DFT results

calcium tin antimonide Ca2SnSb2 (Immm, orthorhombic)
functional: WC
DOS near EF (about ±0.2 eV): 0.371 states/eV per atom

calcium tin chloride CaSn3Cl8 (R-3m, rhombohedral)
functional: r2SCAN+rVV10
energy above the hull (EAH): 73 meV/atom
cohesive energy Ec: 3.47 eV per atom
density: 3.29 g/cc
heat of formation with spin-orbit effects included: -1.534 eV per atom

Y-Ag-Ga compound Y3Ag4Ga2 (C2/m, monoclinic)
functional: r2SCAN
ε2 at 3 eV excluding the intraband (Drude) term: 6.4
ε2 at 5 eV excluding the intraband (Drude) term: 6.9

rubidium potassium cadmium chloride Rb2KCdCl5 (Immm, orthorhombic)
functional: HSE06
calculated smallest valence-to-conduction band separation at the same k-point: 5.00 eV
calculated Eg^SOC: 4.94 eV

Pb7Se3Te4 (R-3m, rhombohedral), ordering with R-3m symmetry, 43% of pairs unlike
functional: MS2
remark: doubtful: it includes the strain energy of another functional's geometry
configurational energy (R3m ordering taken as zero): -0.231 meV/atom

Ba4AgCu3S4F4 (P-42m, tetragonal), (101) slab
functional: r2SCAN
surface energy per unit area: 0.53 J m-2

scandium zirconium iridium telluride Sc3Zr3IrTe2 (P-62m, hexagonal)
functional: PBEsol + spin-orbit coupling
EPC constant λ: 0.48
relative contribution of the three lowest phonon branches to λ: 42 %
superconducting transition temperature: 0.61 K
anisotropic Tc: 0.70 K
superconducting transition temperature from the McMillan formula: 0.78 K
Allen-Dynes superconducting critical temperature: 0.80 K

CsKMoO4 (P21/m)
functional: HSE06
calculated smallest valence-to-conduction band separation at the same k-point: 6.15 eV
calculated Eg^SOC: 6.15 eV

K2Li2TiSe4 (C222)
functional: r2SCAN
mean atomic volume: 27.2 Å³ per atom

Hg2GeO4 (Fddd, orthorhombic), self-trapped electron polaron
functional: r2SCAN+rVV10
remark: no self-trapped carrier was found
EST: 0.00 eV

Hf-Ru-In compound Hf5Ru6In (Immm, orthorhombic)
functional: r2SCAN
CIE L*: 75
a*: 1
CIELAB b*: 2
chroma in the CIE L*a*b* colour space: 2

single-layer HfSe2 contacted by Au(110)
functional: r2SCAN+rVV10 with HSE06 band edges
remark: this method failed a lab check: a barrier's change between two contacts, against spectra
n-type SBH: 0.228 eV
p-type SBH: 0.908 eV